Stillinger-Weber (force field) run on ordered Cd0.25Hg0.75S (R3m, no. 160), +0.8% uniaxial strain along [1-100] finished: cell volume per atom = 25 Å³/atom
r2SCAN run on InBa3 (P63/mmc, no. 194) finished: wavelength of the dip in R(λ) = 480 nm, reflectance R(λ_dip) = 42 %
HSE12 run on SnAg5 (R32, no. 155) finished: calculated E_gap = 0.0 eV
r2SCAN with independent particles and r2SCANh's gap run on RbLuZnSe3 (Cmcm), gap: own, wavelength: 589, thickness: 500 finished: polarization anisotropy of the absorption onset = 0.18 eV, abs. coeff. (589 nm) = 0.00 per μm, theoretical maximum solar cell efficiency for a film 500 nm thick = 1.7 %, independent-particle electronic dielectric constant = 5.14, Abbe's number = 14.8
r2SCAN+rVV10 run on C20H13N3OS (P-1) finished: electron effective mass m_e* (22° off the b-axis) = 4.1 m_0, m_e* at 9° from [1−1−1] = 9.6 m_0, m_e* at 11° from [101] = 21 m_0
r2SCAN+DMFT at 600 K with a fixed double counting, paramagnetic, with an assumed rate for phonons run on MnLuGe2 (Cmmm, no. 65) finished: DMFT resistivity at 600 K = 232 uOhm cm, thermopower at 600 K from DMFT = -8.4 uV/K
r2SCAN+U shifted to the HSE06 gap run on MoGaSrO5 (C2/c, no. 15) finished: refractive index along the c axis at 589 nm = 1.02, index of refraction for b-polarized light (589 nm) = 2.16, RI (589 nm, ⊥ bc plane) = 2.25
r2SCAN run on GaCo4V3 (P4/mmm, no. 123) finished: bulk modulus B = 208 GPa
r2SCAN run on Sc3SrAs3 (C2/m, no. 12) finished: ΔE_f = -1.4 eV/atom
r2SCAN+U run on MoCdTl2F6 (Fm-3m, no. 225) finished: Mo 4d PDOS per atom integrated over occupied states = 3.9, occupied Mo 4d band center relative to the Fermi level = -5.01 eV, F 2p PDOS per atom integrated over occupied states = 5.6, occupied F 2p band center relative to the Fermi level = -7.06 eV
r2SCAN+rVV10 run on (310) ordered GeTe0.8Se0.2 surface (I4/mmm, no. 139), outermost layer Ge5Te4Se, subsurface Ge5Te4Se finished: directionally averaged tensile surface stress = -0.2 N/m
r2SCAN run on RhNiSrGe2 (I-4m2, no. 119) finished: d ln μ/d ln V of the magnetic moment μ = 1.38, B = 77.5 GPa